a hydrogen-like model (on r2SCAN's band mass) predicts that the Ga_Sn defect in AsBePSn [Cc] (remark: a hydrogen-like estimate) has a defect's acceptor level, above the valence-band top of 0.03 eV and a defect's deepest level, from the nearer band edge of 0.03 eV.